Simulation summary

Crystal & Symmetry & Functional & Result \\
\hline
FeMn2Ni & P2/m & PBEsol+DMFT & Sommerfeld coefficient 44.84 mJ/(mol K²) \\
strontium ruthenium oxide Sr2Ru7O18 & P-1 & r²SCAN & Cv (T = 50 K) 70 J/(mol K); Cv (T = 100 K) 189 J/(mol K); Cv (T = 200 K) 394 J/(mol K); Cv (T = 298 K) 508 J/(mol K); Cv (T = 600 K) 624 J/(mol K); Cv (T = 1000 K) 653 J/(mol K) \\